Computed values

Formula, Symmetry, Functional, net magnetic moment μ [Bohr magnetons per atom]
Cu₂YKO₄, P4/mmm, r2SCAN, 0.00
Al₄NiCo₃, P4/mmm, r2SCAN, 0.00
ReCs₂F₂I₄, I4/mmm, HSE06, 0.33